Na$_2$AuH$_5$ (I4mm, no. 107); PBEsol; frequency of the lowest Γ-point optical mode (negative values denote imaginary frequencies) 110.1 cm-1; ε$_∞$ (isotropic average) 4.449; zero-frequency electronic refractive index (directional average) 2.109
shandite-type Ni$_3$In$_2$S$_2$; r²SCAN; B$_0$ 87 GPa